DFT-HSE06 gives MgMoF₆ (P3̄1c) (+0.8% biaxial strain in the (0001) plane) a net magnetic moment μ of 0.2 Bohr magnetons per atom.
DFT-r2SCAN predicts that YNi₂Si (P6₃/mmc) has a plasma frequency of 5.30 eV, an rms electron group velocity at EF of 5.29 ×10⁵ m/s, a ρ0 × λ of 10.4 ×10⁻¹⁶ Ω m², a lowest free-carrier plasma energy of 4.06 eV, a maximum plasma frequency of 5.83 eV and a ρ × λ (best axis) of 8.77 ×10⁻¹⁶ Ω m².
DFT-r2SCAN gives V_Si⁰ in Ho₃GeSi₄ (P6̄2c) (Si-rich) a formation energy E_f of 0.8 eV.
rVV10 gives Hf₂SnS₆ (C2/m) a bulk modulus B0 of 37 GPa.
r2SCAN+rVV10 predicts that Sc₄AsTe₄ (C2/m) has a G-modulus of 39.1 GPa, a Young's modulus of 95.0 GPa, a transverse contraction ratio of 0.21, a mass density of 5.41 g/cm^3, a hydrostatic bulk modulus of 55.0 GPa and a universal elastic anisotropy index of 0.29.
PET-OMat-S (machine-learned potential) predicts that HfZrCo₂Zn₂ (Amm2) (+3% shear strain between [010] and [100]) has an energy relative to the unstrained structure of 3.904 meV per atom and a shearing stress (τ) of 2.718 GPa.
DFT-PBEsol predicts that ScNb2Ru3 (P4/mmm) has a lowest ω_opt(Γ) (< 0 if imaginary) of 92.98 1/cm.
DFT-r2SCAN gives YNi2As2 (I4/mmm) a ħω_p (intraband, unscreened) of 4.27 eV, an unscreened plasma energy (minimum over polarisation directions) of 4.06 eV, a lowest volume plasmon energy Ep of 17.55 eV, a solar energy absorption of an opaque layer of 45 %, a visible light transmittance of a 10 nm film of 31 % and a spectral width of the indefinite-permittivity range of 0.00 eV.
DFT-r2SCAN gives trigonal dysprosium(III) hydride a bulk modulus divided by modulus of rigidity of 1.43, a longitudinal sound velocity vL of 4.76 km/s, a transverse sound velocity of 2.87 km/s, an average speed of sound of 3.17 km/s, a ΘD of 446 K and a minimum lattice contribution to the thermal conductivity of 1.3 W m-1 K-1.
DFT-HSE06 predicts that FeSO4 (Pnma) has a spin magnetic moment of Fe of 3.44 μ_B. Measurements on FeSO4 (orthorhombic, Cmcm) find an ordered moment of 4.1 μB (for Fe, 4.2 K).
DFT-r2SCAN gives V₂Rh₅Si (Pbam) an EFG tensor eigenvalue Vzz for V of -0.20 ×10²¹ V/m², a η of the EFG at V of 0.77, a magnitude of the V quadrupole coupling constant of 0.255 MHz, a highest-frequency V NQR line of 0.051 MHz, an EFG tensor eigenvalue Vzz for Si of 2.96 ×10²¹ V/m² and a η of the EFG at Si of 0.24.
DFT-HSE06 predicts that Ho₂(C₂O₄)(HPO₃)₂·4H₂O (P1̄) has an ε_inf of 2.52, a refractive index of 1.59, a linear birefringence of 0.083, a sub-gap reflectivity R of 0.052 and an electronic polarizability of 24.7 Å³ per formula unit.
DFT-r2SCAN gives beta-zirconium a formation energy of 0.1 eV per atom.
r2SCAN+U gives CePu₂O₄ (Fd3̄m) a C_abs/V of a small sphere in water (400–700 nm) of 15 μm²/μm³ and a C_abs/V of a small sphere in water (700–1350 nm) of 13 μm²/μm³.
r2SCAN+U predicts that Ba₂TiNbO₆ (Fm3̄m) has a Re(ε) at 633 nm of 2.2 and an imaginary dielectric function ε2(633 nm) of 0.20.
r2SCAN+rVV10 predicts that L12 NbRh₃ (100) deposited on cubic PbTiO₃ (100) (remark: this method failed a lab check: work of separation) has an interfacial work of separation of 3.22 J/m^2.